{"compound": "Mg3 O1 Se2", "space_group": "No. 71", "method": "TPSS", "hole effective mass (harmonic mean over directions) [m0]": 0.547, "median optical transition energy [eV]": 6.293}
{"compound": "B1 Ga1 In1 P3", "space_group": "No. 8", "method": "DFT-PBEsol", "hole effective mass (harmonic mean over directions) [m0]": 0.226, "shear modulus (VRH average) [GPa]": 57.51, "Hill-averaged Young's modulus [GPa]": 143.3, "Voigt-Reuss-Hill Poisson ratio ν_VRH": 0.246, "HV (empirical estimate) [GPa]": 8.683}
{"compound": "Al2 Ca1 Se4", "space_group": "No. 97", "method": "DFT-PBEsol", "remark": "doubtful", "hole effective mass (harmonic mean over directions) [m0]": 0.613}
{"compound": "CsRb3Pt2H4", "space_group": "Amm2", "method": "BEEF-vdW", "remark": "doubtful", "hole effective mass (harmonic mean over directions) [m0]": 1.083}
{"compound": "As1 Na1 Sn1", "space_group": "No. 186", "method": "mTASK", "hole effective mass (harmonic mean over directions) [m0]": 0.455}
{"compound": "Ag1 Ga1 Mg2 S2 Se2", "space_group": "No. 42", "method": "DFT-PBEsol", "remark": "doubtful: two programs disagree under PBEsol", "hole effective mass (harmonic mean over directions) [m0]": 1.914}
{"compound": "KTO", "space_group": "No. 221", "method": "MS0", "remark": "doubtful", "hole effective mass (harmonic mean over directions) [m0]": 1.503}
{"compound": "β-cristobalite silicon dioxide", "space_group": "No. 122", "system": "[100]–[001] shear strain: +2.25%", "method": "DFT-PBEsol", "remark": "doubtful", "hole effective mass (harmonic mean over directions) [m0]": 3.304}
{"compound": "Mg2 Mn1 S6 Y2", "space_group": "No. 12", "method": "DFT-r2SCAN", "remark": "doubtful", "hole effective mass (harmonic mean over directions) [m0]": 2.608}
{"compound": "Bi2 O8 Sc1 Y1", "space_group": "No. 3", "method": "DFT (LDA)", "remark": "doubtful", "hole effective mass (harmonic mean over directions) [m0]": 2.382}
{"compound": "Pb3Bi2S6", "space_group": "R-3m", "method": "rVV10", "hole effective mass (harmonic mean over directions) [m0]": 0.437, "shear modulus (VRH average) [GPa]": 25.42, "Hill-averaged Young's modulus [GPa]": 64.18, "elastic stiffness coefficient c11 [GPa]": 90.60, "elastic stiffness coefficient c12 [GPa]": 27.70}
{"compound": "K2NiF4-type C2S", "system": "pressurized to 8 GPa", "method": "DFT-r2SCAN", "hole effective mass (harmonic mean over directions) [m0]": 1.056}
{"compound": "ordered LiIn0.5Al0.5Se0.75S1.25", "space_group": "No. 1", "system": "biaxially strained by +1% in the (100) plane", "method": "DFT-r2SCAN", "remark": "doubtful", "hole effective mass (harmonic mean over directions) [m0]": 0.680}
{"compound": "TlMgRhI6", "space_group": "P312", "method": "r2SCAN-L", "hole effective mass (harmonic mean over directions) [m0]": 2.982}
{"compound": "C4H6N6O3", "space_group": "C2/c", "system": "+2.4% biaxial strain in the (001) plane", "method": "DFT-r2SCAN", "remark": "doubtful", "hole effective mass (harmonic mean over directions) [m0]": 5.573}
{"compound": "Hg1 O6 Pt3", "space_group": "No. 65", "method": "HLE17", "remark": "doubtful: the gap is so narrow that the bands may be inverted", "hole effective mass (harmonic mean over directions) [m0]": 0.814}
{"compound": "Bi2 Cd1 O6 Pb1", "space_group": "No. 146", "method": "r2SCAN+rVV10", "hole effective mass (harmonic mean over directions) [m0]": 2.745}
{"compound": "Mg3 O6 Sc2", "space_group": "No. 160", "method": "optPBE-vdW", "hole effective mass (harmonic mean over directions) [m0]": 1.382}
{"compound": "Cs1 H1 Se1", "space_group": "No. 6", "method": "rev-vdW-DF2", "remark": "doubtful", "hole effective mass (harmonic mean over directions) [m0]": 0.901}
{"compound": "S4 Se2 Sn3", "space_group": "No. 156", "method": "rVV10", "hole effective mass (harmonic mean over directions) [m0]": 0.790, "shear modulus (VRH average) [GPa]": 19.28, "Hill-averaged Young's modulus [GPa]": 49.04, "elastic stiffness coefficient c11 [GPa]": 106.2, "elastic stiffness coefficient c12 [GPa]": 31.60}
{"compound": "Ge1 Li2 Te4 Zn1", "space_group": "No. 82", "method": "DFT-PBEsol", "hole effective mass (harmonic mean over directions) [m0]": 0.306, "shear modulus (VRH average) [GPa]": 11.49, "Hill-averaged Young's modulus [GPa]": 30.47, "elastic stiffness coefficient c11 [GPa]": 39.43, "elastic stiffness coefficient c12 [GPa]": 20.85}
{"compound": "MgHg2BeTe4", "space_group": "P-4m2", "method": "r2SCAN+SOC", "hole effective mass (harmonic mean over directions) [m0]": 0.158}
{"compound": "Al3 B1 Ga1 P5", "space_group": "No. 160", "method": "DFT-r2SCAN", "hole effective mass (harmonic mean over directions) [m0]": 0.330}
{"compound": "ordered AlTa0.5Nb0.5O4", "space_group": "No. 8", "method": "DFT-r2SCAN", "hole effective mass (harmonic mean over directions) [m0]": 2.775}
{"compound": "Mg1 O4 Sc2", "space_group": "No. 64", "method": "DFT-HSE06", "remark": "doubtful", "hole effective mass (harmonic mean over directions) [m0]": 2.014}
{"compound": "Y2Ge2O7", "space_group": "C2/c", "method": "DFT-r2SCAN", "remark": "doubtful", "hole effective mass (harmonic mean over directions) [m0]": 2.302}
{"compound": "Nb2O5", "space_group": "P-1", "method": "r2SCAN+D3(BJ)", "hole effective mass (harmonic mean over directions) [m0]": 2.606}
{"compound": "ordered In0.2Al0.8Sb0.2As0.8", "space_group": "No. 160", "method": "MS2", "hole effective mass (harmonic mean over directions) [m0]": 0.282}
{"compound": "elpasolite Cs2NaYBr6", "method": "GLLB-SC", "remark": "doubtful", "hole effective mass (harmonic mean over directions) [m0]": 1.540}
{"compound": "Ba1 Bi2 Sr2", "space_group": "No. 164", "method": "mTASK", "hole effective mass (harmonic mean over directions) [m0]": 0.371}
{"compound": "sodium scandium diphosphate", "space_group": "No. 5", "method": "DFT-PBEsol", "hole effective mass (harmonic mean over directions) [m0]": 2.817}
{"compound": "Ag1 Al4 Au3 O8", "space_group": "No. 166", "method": "r2SCAN+D4", "hole effective mass (harmonic mean over directions) [m0]": 0.406}